Computed values

DFT-HSE06 predicts that monoclinic Ba2GaSbAs (space group P2_1/m, no. 11) has a computed band gap with SOC of 0.00 eV.